## Ge₀.₇₄₃Pb₀.₂₅₇Te in R3m, configurationally random alloy
HSE results
theoretical E_g^dir: 1.16 eV
theoretical bowing parameter b of the energy gap: -0.31 eV

## Ba2PrSbO6 in R-3
r²SCAN results
α_a (300 K): 1.9 ppm/K
α_b (300 K): 1.9 ppm/K
α_c(300 K): 21.0 ppm/K

## ScNb₃(PO₄)₆ in R3
r²SCAN results
dimensionless Fröhlich hole–phonon coupling constant: 7.83
effective longitudinal optical phonon frequency: 91 meV

## LaY₂In₆ in P6/mmm
r²SCAN results
remark: metallic, and in good metals electrons carry most of the heat
bulk/shear modulus ratio: 2.02
P-wave velocity V_P: 3.79 km/s
S-wave velocity V_S: 2.07 km/s
v_m: 2.31 km/s
Debye characteristic temperature: 231 K
minimum lattice thermal conductivity: 0.50 W/(m K)

## Ag2Zn3Al in C2/m
r²SCAN results
shortest Zn–Zn bond length: 2.51 angstrom
shortest Zn–Al distance: 2.57 angstrom
shortest Ag–Al distance: 2.62 angstrom
shortest Ag–Ag bond length: 2.76 angstrom

## MnPdCuGe₂ in I-4m2
HSE results
magnetic moment per atom: 0.79 μ_B/atom

## CaSn3 in Pm-3m
r²SCAN results
average Bader charge of Ca: 1.33 e
average Bader charge of Sn: -0.44 e

## NaTm(CO₃)₂ in C2/c
r²SCAN results
remark: 4f levels left out
E_hull: 0.0 meV per atom
mass density: 4.39 g/cm^3

## BaSr2MgSi2O8 in P-3m1, (0001) surface, ending in half a plane of BaO2 over Si, from the bulk band edges
r²SCAN results
VBM depth below vacuum: 5.91 eV

## F-43m AlAs(110) on P3121 BaZnO2(01-12)
r2SCAN+rVV10 results
work of separation W_sep: 1.97 J/m²
shortest interatomic distance across the interface: 1.75 angstrom
interfacial dipole energy: 1.38 eV

## Ca₃Mg₂Zn₇ in R-3m
r²SCAN results
real relative permittivity (n² − k²) at 633 nm: -15
ε_2 at 633 nm: 13

## WGeAs in C2/m
r2SCAN, at 300 K with vibrations results
vibrationally corrected r²SCAN volume at 300 K: 16.99 Å^3/atom